{"formula": "BaC4Mg3O12", "sg": "R32", "case": "Al-for-Mg substitution, Δμ at the growth limit of lowest defect ΔHf", "xc": "r2SCAN with HSE06 band edges", "remark": "further charges may be stable", "defect formation energy ΔHD,q (q = +1, EF = EV) [eV]": -2.15}
{"formula": "CdSc2Se4 (cadmium scandium selenide)", "sg": "Fd-3m", "case": "Li-for-Cd substitution, Δμ at the growth limit of lowest defect ΔHf", "xc": "r2SCAN+rVV10 with HSE06 band edges", "defect formation energy ΔHD,q (q = +1, EF = EV) [eV]": 1.26, "defect formation energy ΔHD,q (q = 0, EF = EV) [eV]": 0.90, "defect formation energy ΔHD,q (q = -1, EF = EV) [eV]": 0.95}
{"formula": "CuGaOS", "sg": "P21/c", "case": "N on S's site, in the growth that favours it most", "xc": "r2SCAN with HSE06 band edges", "defect formation energy ΔHD,q (q = +1, EF = EV) [eV]": 3.28, "defect formation energy ΔHD,q (q = 0, EF = EV) [eV]": 2.84, "defect formation energy ΔHD,q (q = -1, EF = EV) [eV]": 2.97}
{"formula": "CuCdGaS3 (copper cadmium gallium sulfide)", "sg": "Cm", "case": "antisite Ga on the Cu sublattice, Δμ at the growth limit of lowest defect ΔHf", "xc": "r2SCAN with HSE06 band edges", "remark": "further charges may be stable", "defect formation energy ΔHD,q (q = +2, EF = EV) [eV]": -0.76, "defect formation energy ΔHD,q (q = 0, EF = EV) [eV]": 1.67}